First-principles data

[r2SCAN] hexagonal Rh6In2Sn3B2 (P-62m): bare plasma frequency ωpl = 3.53 eV, root-mean-square Fermi velocity = 5.15 ×10⁵ m/s, bulk resistivity × electron mean free path = 21.6 ×10⁻¹⁶ Ω m², plasma frequency along the direction where it is lowest = 3.27 eV, maximum plasma frequency = 3.99 eV, ρλ product along the best axis = 16.7 ×10⁻¹⁶ Ω m²
[r2SCAN+rVV10] orthorhombic Na2PdBr5 (Cmcm): bare plasma frequency ωpl = 2.22 eV, root-mean-square Fermi velocity = 8.08 ×10⁵ m/s, bulk resistivity × electron mean free path = 80.4 ×10⁻¹⁶ Ω m², plasma frequency along the direction where it is lowest = 0.14 eV, maximum plasma frequency = 3.83 eV, ρλ product along the best axis = 27.0 ×10⁻¹⁶ Ω m²